Computed values

compound & space group & theory & result \\
\hline
CdAs2 & P43212 & r2SCAN+rVV10 & cell volume V 281.5 Å³; number of atoms in the cell 12 \\
hexagonal Ag$_4$Pt$_2$InAl & P$\bar{6}$m2, No. 187 & r2SCAN+SOC & conventional cell volume 145.8 Å³; number of formula units Z 1; volume per atom 18.23 Å³ \\
cubic GeTe & Fm$\bar{3}$m, No. 225 & r²SCAN & unit cell volume (Z = 4) 213.4 Å³ \\
tetragonal Cs$_2$SnPbI$_6$ & P4/mmm, No. 123 & PET-MAD-S 1.6 (machine-learned potential) & unit cell volume (10 atoms) 497.1 Å³ \\
orthorhombic Zr$_6$AlGaSe$_2$ & Amm2, No. 38 & r2SCAN+SOC & unit-cell volume 426.8 Å³; number of formula units Z 2; volume per atom 21.34 Å³ \\
monoclinic PdGeS$_4$ & P2/m, No. 10 & HSE06+D3 & unit cell volume (Z = 1) 115.4 Å³ \\
monoclinic Fe$_2$CoNi$_8$ & C2/m, No. 12 & r²SCAN & volume of the conventional unit cell (22 atoms) 237.4 Å³ \\
CaAu2P & Cm & HISS & volume of the conventional unit cell (Z = 2) 174.3 Å³ \\
tetragonal BaRaTe$_6$ & P$\bar{4}$, No. 81 & PET-MAD-S 1.6 (machine-learned potential) & unit cell volume (8 atoms) 299.1 Å³ \\
orthorhombic Li$_3$Sb & Immm, No. 71 & PBEsol+D3(BJ) & conventional cell volume 127.7 Å³; number of atoms in the cell 8 \\
trigonal ZrS$_2$ & P$\bar{3}$m1, No. 164 & PBE+D3(BJ) & unit cell volume (Z = 1) 65.44 Å³ \\
orthorhombic Ta$_3$TiC$_4$ & Pmmm, No. 47 & r2SCAN+SOC & unit cell volume (Z = 1) 86.98 Å³ \\